Simulation summary

* YZrGa4 (I-4m2): r2SCAN crystallographic density Dx 6.63 g/cm^3, E_hull (compound itself excluded from the hull) 139 meV atom⁻¹, cohesive energy (E_coh) 4.10 eV/atom, electronic density of states at the Fermi level N(EF) 0.41 per eV per atom
* ordered MgTe0.75Se0.25 (R3m), calculated at 300 K: r2SCAN+rVV10 a-axis lattice thermal conductivity of a single 100 nm grain 5.4 W/mK, κL along b in a single 100 nm grain 5.4 W/mK, c-axis κph within one 100 nm crystallite 3.5 W/mK
* AuOF (R-3), O-site N (NO): DD-RSH-CAM charge-state transition level (0/+1) referenced to the VBM 0.56 eV, charge-state transition level (0/+1) under the CBM 4.64 eV, charge-state transition level (-1/0) referenced to the VBM 4.26 eV, charge-state transition level (-1/0) under the CBM 0.94 eV
* CuSiO3·H2O (R-3): B3LYP bulk modulus 96 GPa
* Sc3Pd5Zn (P63/mcm): r2SCAN volume-specific absorption cross-section σ_abs/V of a small sphere in H₂O (400–700 nm) 19 μm²/μm³, volume-specific absorption cross-section σ_abs/V of a small sphere in H₂O (700–1350 nm) 6.6 μm²/μm³
* Sr9H14O2 (P-3): r2SCAN formation energy -0.99 eV/atom
* aluminum orthotantalate (Pnc2), calculated at 300 K: r2SCAN wavenumber below which vibrational modes carry 50% of the heat current 72 cm-1, wavenumber below which vibrational modes carry 90% of the heat current 262 cm-1
* CaAuF4 (I4/mcm): r2SCAN Vzz at the Ca nucleus 1.78 ×10²¹ V/m², ηQ(Ca) 0.00, absolute value of eQV_zz/h at the calcium nucleus 1.76 MHz, highest ν_NQR(Ca) 0.377 MHz, Vzz at the F nucleus 11.0 ×10²¹ V/m², ηQ(F) 0.27
* Cs4Mg2SnSi (Amm2): r2SCAN Debye temperature (elastic) 117.4 K
* bixbyite diindium trioxide, Cl hopping between interstitial positions, charge state -1: r2SCAN ΔEm for 3D migration 1.90 eV
* Y5ZrN6 (C2/m): r2SCAN 44 component of the elastic stiffness tensor in Voigt notation 139 GPa, 55 component of the elastic stiffness tensor in Voigt notation 139 GPa, 66 component of the elastic stiffness tensor in Voigt notation 137 GPa, 15 component of the elastic stiffness tensor in Voigt notation -2.6 GPa, 25 component of the elastic stiffness tensor in Voigt notation 2.3 GPa, 35 component of the elastic stiffness tensor in Voigt notation -0.4 GPa
* amorphous Ni61Si39: r2SCAN (remark: a learned potential made the glass; not converged) absolute Seebeck coefficient at 300 K 1.5 μV/K
* Te3SeO8 (C2): r2SCAN avg. distance from Te to its 4 NNs 2.016 angstrom, avg. distance from Se to its 4 NNs 1.884 angstrom
* amorphous 61.7Al2O3-25.2Nb2O5-13.1HfO2 (mol%): r2SCAN+rVV10 (remark: a learned potential made the glass; this method failed its lab check; its conductivities tend to be low) Allen-Feldman thermal conductivity at 100 K 0.459 W/mK, Allen-Feldman thermal conductivity at 150 K 0.703 W/mK, Allen-Feldman thermal conductivity at 200 K 0.891 W/mK, Allen-Feldman thermal conductivity at 250 K 1.03 W/mK, Allen-Feldman thermal conductivity at 400 K 1.27 W/mK, Allen-Feldman thermal conductivity at 500 K 1.35 W/mK
* (100) ordered Ga0.6Al0.4P surface (Imm2), film thickness 5.8 Å: MACE-MPA-0 (machine-learned potential) specific surface energy 0.77 J m-2
* (201) NaAg(NO3)F surface (P212121): r2SCAN surface ionization energy 6.02 eV
* BaLaMg2Sn2 (P-3m1): r2SCAN Drude plasma energy ħΩ_p 2.70 eV, √⟨v_F²⟩ 4.16 ×10⁵ m/s, ρ0 × λ 29.7 ×10⁻¹⁶ Ω m², min. plasma freq. 1.25 eV, plasma frequency along the direction where it is highest 3.19 eV, ρλ product along the best axis 22.1 ×10⁻¹⁶ Ω m²
* BaCu(SeO3)2 (Pmn21): r2SCAN shear modulus 22.5 GPa, E 57.7 GPa, Poisson's ratio 0.28, crystallographic density Dx 4.77 g/cm^3, bulk modulus −V(∂P/∂V) 43.0 GPa, A^U 0.39
* Sc2RuZn (Fm-3m): r2SCAN ε′(633 nm) 6.1, imaginary part of the relative permittivity at 633 nm 13
* PdCuAl2 (Fm-3m): r2SCAN Cu–Al nearest-neighbor distance 2.60 angstrom, Pd–Al nearest-neighbor distance 2.60 angstrom
* CuF2 (Pnma): r2SCAN+U avg. Bader vol. (Cu) 9.0 Å^3, avg. Bader vol. (F) 13.1 Å^3
* Li2CoGeS4 (Pc): r2SCAN and HSE06 (remark: signs depend on the cell's orientation) piezoelectric strain coefficient d11 -3.4 pC/N, piezoelectric strain coefficient d12 1.4 pC/N, piezoelectric strain coefficient d13 2.5 pC/N, piezoelectric strain coefficient d15 -2.2 pC/N, piezoelectric strain coefficient d24 2.8 pC/N, piezoelectric strain coefficient d26 5.1 pC/N
* Na4(O2)F5 (C2/m): r2SCAN shifted to the HSE06 gap calculated absorption onset relative to the band gap 0.22 eV, direct absorption edge (α = 10 μm⁻¹) 2.83 eV, α at 589 nm (direct transitions only) 0.060 per μm, η_max of an ideal 0.5 μm thick solar cell (direct transitions only) 11.7 %
* YMg4Ga2 (P42/mnm): r2SCAN reflectivity for light of wavelength 450 nm 57 %, reflectivity for light of wavelength 550 nm 63 %, reflectivity for light of wavelength 633 nm 63 %, reflectivity for light of wavelength 650 nm 63 %